Sc3AlN (space group Pm-3m) | isotropic Eliashberg theory in r2SCAN | T$_c$ (iso. Eliashberg, r2SCAN, incl. any SOC correction): 0.0 K